compound; symmetry; theory; result
Ag2NiO2; C2/m, no. 12; r2SCAN meta-GGA; "electric field gradient V_zz at Ag 5.32 ×10²¹ V/m²; η of the EFG at Ag 0.70; electric field gradient V_zz at Ni 4.46 ×10²¹ V/m²; η of the EFG at Ni 0.30; magnitude of C_Q(Ni) 17.5 MHz; highest Ni NQR frequency 8.86 MHz"
Ag2Br8Ta; P2/m, no. 10; r2SCAN+rVV10; "electric field gradient V_zz at Ag 1.92 ×10²¹ V/m²; η of the EFG at Ag 0.30; electric field gradient V_zz at Ta 19.3 ×10²¹ V/m²; η of the EFG at Ta 0.09; magnitude of C_Q(Ta) 1478 MHz; highest Ta NQR frequency 316 MHz"
AuCaIn5; P4/mmm, no. 123; r2SCAN meta-GGA; "electric field gradient V_zz at Ca 0.32 ×10²¹ V/m²; η of the EFG at Ca 0.00; magnitude of C_Q(Ca) 0.316 MHz; highest Ca NQR frequency 0.068 MHz"
F6O4SrZr3; Fm-3m, no. 225; r2SCAN meta-GGA; "electric field gradient V_zz at Sr 0.00 ×10²¹ V/m²; electric field gradient V_zz at Zr 4.99 ×10²¹ V/m²; η of the EFG at Zr 0.00; magnitude of C_Q(Zr) 21.3 MHz; highest Zr NQR frequency 6.38 MHz; electric field gradient V_zz at O -0.24 ×10²¹ V/m²"
InO8Rb3V2; P-3m1, no. 164; r2SCAN meta-GGA; "electric field gradient V_zz at In 0.21 ×10²¹ V/m²; η of the EFG at In 0.00; magnitude of C_Q(In) 3.87 MHz; highest In NQR frequency 0.646 MHz; electric field gradient V_zz at V -1.91 ×10²¹ V/m²; η of the EFG at V 0.00"
AgPd3; Cmmm, no. 65; r2SCAN meta-GGA; "electric field gradient V_zz at Ag 1.84 ×10²¹ V/m²; η of the EFG at Ag 0.11"
YScPd4Ga2; P-6m2; r2SCAN meta-GGA; "electric field gradient V_zz at Ga 9.75 ×10²¹ V/m²; η of the EFG at Ga 0.00; magnitude of C_Q(Ga) 40.3 MHz; highest Ga NQR frequency 20.1 MHz"
L12 Cu3Pd; -; r2SCAN meta-GGA; "electric field gradient V_zz at Pd 0.00 ×10²¹ V/m²; electric field gradient V_zz at Cu 2.78 ×10²¹ V/m²; η of the EFG at Cu 0.00; magnitude of C_Q(Cu) 14.8 MHz; highest Cu NQR frequency 7.40 MHz"
P3ScSr3; Pnma, no. 62; r2SCAN+rVV10; "electric field gradient V_zz at Sc -0.97 ×10²¹ V/m²; η of the EFG at Sc 0.87; magnitude of C_Q(Sc) 5.17 MHz; highest Sc NQR frequency 1.02 MHz"
K2SnZn; Cmcm, no. 63; r2SCAN meta-GGA; "electric field gradient V_zz at K -0.95 ×10²¹ V/m²; η of the EFG at K 0.57; magnitude of C_Q(K) 1.39 MHz; highest K NQR frequency 0.731 MHz; electric field gradient V_zz at Zn -12.9 ×10²¹ V/m²; η of the EFG at Zn 0.26"
GeIrO6Sr; P-31c, no. 163; r2SCAN meta-GGA; "electric field gradient V_zz at Sr -6.02 ×10²¹ V/m²; η of the EFG at Sr 0.04; magnitude of C_Q(Sr) 44.4 MHz; highest Sr NQR frequency 7.40 MHz; electric field gradient V_zz at Ge 1.57 ×10²¹ V/m²; η of the EFG at Ge 0.10"
Br2PdS2Se4; P-1, no. 2; r2SCAN+rVV10; "electric field gradient V_zz at S -27.1 ×10²¹ V/m²; η of the EFG at S 0.43; magnitude of C_Q(S) 45.4 MHz; highest S NQR frequency 23.4 MHz; electric field gradient V_zz at Br 37.9 ×10²¹ V/m²; η of the EFG at Br 0.06"
GeNa2O5Ti; P4/nmm, no. 129; r2SCAN meta-GGA; "electric field gradient V_zz at Na -1.93 ×10²¹ V/m²; η of the EFG at Na 0.96; magnitude of C_Q(Na) 4.84 MHz; highest Na NQR frequency 2.77 MHz; electric field gradient V_zz at Ti 1.33 ×10²¹ V/m²; η of the EFG at Ti 0.00"
AuGaN2V4; P-6m2, no. 187; r2SCAN meta-GGA; "electric field gradient V_zz at Ga -14.4 ×10²¹ V/m²; η of the EFG at Ga 0.00; magnitude of C_Q(Ga) 59.4 MHz; highest Ga NQR frequency 29.7 MHz; electric field gradient V_zz at N -0.09 ×10²¹ V/m²; η of the EFG at N 0.00"
FeO6OsRb; P312, no. 149; r2SCAN+U; "electric field gradient V_zz at O 5.32 ×10²¹ V/m²; η of the EFG at O 0.68; magnitude of C_Q(O) 3.29 MHz; highest O NQR frequency 0.918 MHz"
ordered Ba0.5Sr0.5PbI4; P2/m, no. 10; r2SCAN+rVV10; "electric field gradient V_zz at Ba -1.62 ×10²¹ V/m²; η of the EFG at Ba 1; magnitude of C_Q(Ba) 9.27 MHz; highest Ba NQR frequency 5.35 MHz; electric field gradient V_zz at Sr 1.55 ×10²¹ V/m²; η of the EFG at Sr 0.49"
Rb2TeSe; Pnma; r2SCAN+rVV10; "electric field gradient V_zz at Se -26.3 ×10²¹ V/m²; η of the EFG at Se 0.64"
Al8LaNi4; I4/mmm, no. 139; r2SCAN meta-GGA; "electric field gradient V_zz at La 5.89 ×10²¹ V/m²; η of the EFG at La 0.00; magnitude of C_Q(La) 29.3 MHz; highest La NQR frequency 6.28 MHz; electric field gradient V_zz at Ni -2.55 ×10²¹ V/m²; η of the EFG at Ni 0.34"
MgRu2Si2; P4/mbm, no. 127; r2SCAN meta-GGA; "electric field gradient V_zz at Mg 0.64 ×10²¹ V/m²; η of the EFG at Mg 0.00; magnitude of C_Q(Mg) 3.09 MHz; highest Mg NQR frequency 0.927 MHz; electric field gradient V_zz at Ru -5.20 ×10²¹ V/m²; η of the EFG at Ru 0.52"
Fe2CoPdN; P4/mmm; r2SCAN meta-GGA; "electric field gradient V_zz at N -0.56 ×10²¹ V/m²; η of the EFG at N 0.00; magnitude of C_Q(N) 0.274 MHz; highest N NQR frequency 0.206 MHz"
BHf6Si2; P-62m, no. 189; r2SCAN meta-GGA; "electric field gradient V_zz at Si 2.05 ×10²¹ V/m²; η of the EFG at Si 0.00; electric field gradient V_zz at B -0.99 ×10²¹ V/m²; η of the EFG at B 0.00; magnitude of C_Q(B) 0.977 MHz; highest B NQR frequency 0.488 MHz"
GaNiO4Sc; Imma, no. 74; r2SCAN+U; "electric field gradient V_zz at Ni 0.65 ×10²¹ V/m²; η of the EFG at Ni 0.14; magnitude of C_Q(Ni) 2.56 MHz; highest Ni NQR frequency 1.28 MHz; electric field gradient V_zz at Sc -1.06 ×10²¹ V/m²; η of the EFG at Sc 0.88"
CrRhTiO6; P42nm; r2SCAN+U; "electric field gradient V_zz at Cr -4.68 ×10²¹ V/m²; η of the EFG at Cr 0.32; magnitude of C_Q(Cr) 17.0 MHz; highest Cr NQR frequency 8.62 MHz; electric field gradient V_zz at Rh 9.01 ×10²¹ V/m²; η of the EFG at Rh 0.57"
KNiO4Pa; Imma, no. 74; r2SCAN+U; "electric field gradient V_zz at K -3.91 ×10²¹ V/m²; η of the EFG at K 0.98; magnitude of C_Q(K) 5.70 MHz; highest K NQR frequency 3.27 MHz; electric field gradient V_zz at Ni -5.75 ×10²¹ V/m²; η of the EFG at Ni 0.18"